Computed values

When C12H13N3O3 [P-1] is calculated with r2SCAN+rVV10, the electrons per atom (filled shells, C 2p) is 2.6, the band centre from the valence band top (filled shells, C 2p) is -5.72 eV, the electrons per atom (filled shells, H 1s) is 0.6, the band centre from the valence band top (filled shells, H 1s) is -7.15 eV, the electrons per atom (filled shells, O 2p) is 4.9 and the band centre from the valence band top (filled shells, O 2p) is -4.65 eV.
When C10H13ClN4O [Cc] is calculated with r2SCAN+rVV10, the electrons per atom (filled shells, N 2p) is 3.7, the band centre from the valence band top (filled shells, N 2p) is -4.35 eV, the electrons per atom (filled shells, Cl 3p) is 5.1 and the band centre from the valence band top (filled shells, Cl 3p) is -3.34 eV.
We ran r2SCAN on Ti2Ni2Sn [P4_2/mnm] and found that its electrons per atom (filled shells, Ti 3d) is 3.0, its band centre from the Fermi level (filled shells, Ti 3d) is -2.05 eV, its electrons per atom (filled shells, Ni 3d) is 8.8, its band centre from the Fermi level (filled shells, Ni 3d) is -2.35 eV, its electrons per atom (filled shells, Sn 5s) is 1.4 and its band centre from the Fermi level (filled shells, Sn 5s) is -8.43 eV.
When Cu2Te2Se [P-1] is calculated with r2SCAN, the electrons per atom (filled shells, Se 4p) is 4.6 and the band centre from the Fermi level (filled shells, Se 4p) is -3.70 eV.
When MnPt5 [P4/mmm] is calculated with r2SCAN, the electrons per atom (filled shells, Mn 3d) is 5.5, the band centre from the Fermi level (filled shells, Mn 3d) is -3.16 eV, the electrons per atom (filled shells, Pt 5d) is 9.0 and the band centre from the Fermi level (filled shells, Pt 5d) is -3.37 eV.
When La2Zn3Ga5 [P-4m2] is calculated with r2SCAN, the electrons per atom (filled shells, Ga 4s) is 1.1, the band centre from the Fermi level (filled shells, Ga 4s) is -6.66 eV, the electrons per atom (filled shells, Ga 4p) is 2.3 and the band centre from the Fermi level (filled shells, Ga 4p) is -3.32 eV.
When ScRu3B4 [Cmcm] is calculated with r2SCAN, the electrons per atom (filled shells, Sc 3d) is 1.8, the band centre from the Fermi level (filled shells, Sc 3d) is -2.72 eV, the electrons per atom (filled shells, Ru 4d) is 7.1, the band centre from the Fermi level (filled shells, Ru 4d) is -3.47 eV, the electrons per atom (filled shells, B 2p) is 2.4 and the band centre from the Fermi level (filled shells, B 2p) is -4.47 eV.
When Ba5SrAu4 [C2/m] is calculated with r2SCAN, the electrons per atom (filled shells, Ba 5p) is 6.0, the band centre from the Fermi level (filled shells, Ba 5p) is -14.54 eV, the electrons per atom (filled shells, Au 5d) is 9.9 and the band centre from the Fermi level (filled shells, Au 5d) is -4.83 eV.
When Ti3Pd4In [Pmma] is calculated with r2SCAN, the electrons per atom (filled shells, In 5p) is 2.6 and the band centre from the Fermi level (filled shells, In 5p) is -3.36 eV.
When Rb3MgMn2F9 [P-3m1] is calculated with r2SCAN+U, the electrons per atom (filled shells, Rb 4p) is 6.0, the band centre from the valence band top (filled shells, Rb 4p) is -9.11 eV, the electrons per atom (filled shells, Mn 3d) is 5.1, the band centre from the valence band top (filled shells, Mn 3d) is -1.54 eV, the electrons per atom (filled shells, F 2p) is 5.8 and the band centre from the valence band top (filled shells, F 2p) is -3.71 eV.
We ran r2SCAN on La2RuPd [P4/mmm] and found that its electrons per atom (filled shells, Pd 4d) is 9.3 and its band centre from the Fermi level (filled shells, Pd 4d) is -3.02 eV.
When trisilver phosphate [Pmn2_1] is calculated with r2SCAN, the electrons per atom (filled shells, Ag 4d) is 9.9, the band centre from the valence band top (filled shells, Ag 4d) is -1.91 eV, the electrons per atom (filled shells, P 3p) is 1.1, the band centre from the valence band top (filled shells, P 3p) is -6.04 eV, the electrons per atom (filled shells, O 2p) is 5.1 and the band centre from the valence band top (filled shells, O 2p) is -3.92 eV.